Task: estimate the PET-OMat-S (machine-learned potential) result for Mn5 Mo1 (C2/m).
Answer: cell volume 144.9 Å³ and number of formula units Z 2